Simulation summary

* Mg$_{3}$GeTe [Pmm2]: r2SCAN+rVV10 net moment 0.0 μB per atom